Computed values

| crystal | symmetry | method | magnetic moment [μB/formula unit] |
|---|---|---|---|
| tetragonal Rh₂Al₃P | #115 | DFT-PBEsol | 0.00 |
| tetragonal KLiAl₂S₄ | #82 | DFT-r2SCAN | 0.00 |